Simulation summary

Compound & Symmetry & Case & Functional & Remark & Formation energy [eV per atom] & lab value \\
\hline
SrMg30CrO32 & P4/mmm & - & r²SCAN+U & - & -3.0 & - \\
Pa2Br5 & P21/m & - & r²SCAN+rVV10 & - & -1.5 & - \\
NaBS2 & R-3c & - & r²SCAN & - & -0.9 & - \\
YbPd2Si & Pnma & - & r²SCAN & - & -0.9 & - \\
(Y0.625Sc0.375)2O3 & Ia-3 & disordered solid solution & r²SCAN & - & -3.8 & - \\
LaCuTe2 & P2/m & - & r²SCAN+rVV10 & - & -1.1 & - \\
LaGaOS2 & Pbcm & - & r²SCAN & - & -2.2 & - \\
rocksalt LaTe & Fm-3m & - & GGA-PBEsol & - & -1.6 & formation enthalpy -279.2 kJ/mol, or -1.447 eV/atom (298 K, Knudsen effusion mass spectrometry) \\
Li2AgAuZrS4 & I222 & - & r²SCAN & - & -1.1 & - \\
Li3Tl3HgBr8 & R-3m & - & r²SCAN+rVV10 & - & -1.1 & - \\
CuV2O6 & C2/c & - & r²SCAN+U & - & -2.0 & - \\
PbSiC2 & Pmm2 & - & rev-vdW-DF2 & - & 0.8 & - \\
C9H14EuN3O10S3 & P-1 & - & r²SCAN+rVV10 & - & -0.8 & - \\
InN0.932Sb0.068 & P63mc & random alloy & r²SCAN & - & 0.0 & - \\
Mg2ZnTe3 & Cmc21 & - & PET-OMat-S+D3(BJ) (machine-learned potential) & - & -0.7 & - \\
HfTiGe & I4/mmm & - & r²SCAN & - & -0.7 & - \\
ordered Hg0.25Cd0.75S0.5Te0.5 & P3m1 & - & SG4 & - & -0.3 & - \\
NaCaMgFeSi4O12 & C2 & - & r²SCAN+U & - & -3.0 & - \\
Pd3Pt & I4/mmm & - & r²SCAN & - & 0.0 & - \\
Cu2MnAl Heusler alloy & - & - & rVV10 & - & -0.1 & - \\
SrZnF4 & Cmc21 & - & r²SCAN & - & -3.4 & - \\
Ti4MnBi2 & I4/mcm & - & rMS-RPBEl & doubtful: it includes the strain energy of another functional's geometry & -0.3 & - \\
Ti4V2Ga3C3 & C2/c & - & r²SCAN & - & -0.8 & - \\
YNi3Cu2 & P6/mmm & - & r²SCAN & - & -0.3 & - \\